Calculated properties

Within HSE06 with spin–orbit coupling, electrons in the conduction band of Hg2GeO4 (Fddd) is found to have a highest power factor over relaxation time (300 K) of 2.9 ×10¹⁰ W/(m K² s), a highest power factor over relaxation time (600 K) of 8.0 ×10¹⁰ W/(m K² s) and a highest power factor over relaxation time (900 K) of 14 ×10¹⁰ W/(m K² s). K3NaOs2O8 (P-3m1) was studied in DFT (r2SCAN), where its magnetic moment equals 0.00 μB/atom. Holes in the valence band of Zr2Ru3Sb2 (R3m) was studied in r2SCAN with spin–orbit coupling (remark: The undoped crystal's own electrons and holes change the coefficient by 10 μV/K or more up to 10¹⁸ per cm³ at 600 K and up to 10¹⁹ at 900 K, and the second set's often at heavier doping and lower temperature too. Those values hang on the gap, and on giving electrons and holes the same relaxation time. HSE06 gives these bands a gap of 1.15 eV), where its highest power factor over relaxation time (with a coefficient of at least 100 microvolt per K, 300 K) equals 7.4 ×10¹⁰ W/(m K² s). Within hybrid DFT (HSE06), a substitutional Li impurity at the Cd site (Li_Cd) in Cd3ZnSe4 (P-43m) (remark: further charges may be stable) is found to have a transition level above valence band (+1/0) of 0.02 eV, a transition level below conduction band (+1/0) of 1.68 eV, a transition level above valence band (0/-1) of 0.11 eV and a transition level below conduction band (0/-1) of 1.59 eV.